Er6Zn23Ge (Fm-3m); DFT (r2SCAN); real dielectric function ε_1(633 nm): -3.8; dielectric loss factor ε″ at 633 nm wavelength: 25
SrCaTiNbO6 (F-43m); r2SCAN+U; real dielectric function ε_1(633 nm): 1.5; dielectric loss factor ε″ at 633 nm wavelength: 0.18
Cu2O2F (I4/mmm); DFT (r2SCAN); real dielectric function ε_1(633 nm): -3.4; dielectric loss factor ε″ at 633 nm wavelength: 6.3
Sc2AgIn (P4/mmm); DFT (r2SCAN); real dielectric function ε_1(633 nm): -1.5; dielectric loss factor ε″ at 633 nm wavelength: 16
PdRhTe4 (P2/m); r2SCAN+rVV10; real dielectric function ε_1(633 nm): -6.5; dielectric loss factor ε″ at 633 nm wavelength: 27
Mg2RhPt (P4/mmm); DFT (r2SCAN); real dielectric function ε_1(633 nm): -13; dielectric loss factor ε″ at 633 nm wavelength: 18
CaLaPdZn (Amm2); DFT (r2SCAN); real dielectric function ε_1(633 nm): -6.0; dielectric loss factor ε″ at 633 nm wavelength: 12
ZrWB2 (Amm2); DFT (r2SCAN); real dielectric function ε_1(633 nm): 1.7; dielectric loss factor ε″ at 633 nm wavelength: 23
Ag6CrSiO8 (I41/amd); DFT (r2SCAN); real dielectric function ε_1(633 nm): 8.6; dielectric loss factor ε″ at 633 nm wavelength: 2.5
CaRh2As2 (P4/nmm); DFT (r2SCAN); real dielectric function ε_1(633 nm): -5.7; dielectric loss factor ε″ at 633 nm wavelength: 11
MgTi4GaN2 (P-6m2); DFT (r2SCAN); real dielectric function ε_1(633 nm): 2.8; dielectric loss factor ε″ at 633 nm wavelength: 19
Nb7Zn6 (R-3m); DFT (r2SCAN); real dielectric function ε_1(633 nm): 0.25; dielectric loss factor ε″ at 633 nm wavelength: 28